Simulation summary

1. monoclinic Mo2NbTa8 in C2/m: r²SCAN interband ε2 (0.5 eV) 109, interband ε2 (0.75 eV) 59, interband ε2 (1 eV) 27, interband ε2 (1.25 eV) 18, interband ε2 (1.5 eV) 15, interband ε2 (2 eV) 17
2. tetragonal BCo2RuZr in P4/mmm: r²SCAN interband ε2 (3 eV) 23, interband ε2 (5 eV) 12
3. tetragonal Ca5Pt3 in I4/mcm: r²SCAN interband ε2 (3 eV) 6.8, interband ε2 (5 eV) 5.5
4. orthorhombic IrPSr2 in Amm2: r2SCAN+rVV10 interband ε2 (0.5 eV) 25, interband ε2 (0.75 eV) 12, interband ε2 (1 eV) 8.1, interband ε2 (1.25 eV) 8.5, interband ε2 (1.5 eV) 9.6, interband ε2 (2 eV) 11